DFT results

| compound | symmetry | theory | strongest infrared line [cm-1] | strongest infrared line's intensity [km/mol] | total infrared intensity [km/mol] | highest polar longitudinal frequency [cm-1] |
|---|---|---|---|---|---|---|
| Ag6NiF8 | R-3 | r²SCAN+U and HSE06 | 221 | 657 | 2715 | 425 |
| monoclinic Ba2FeV2O8(OH) | P2_1/m, #11 | r²SCAN+U and HSE06 | 3331 | 2469 | 13480 | 3356 |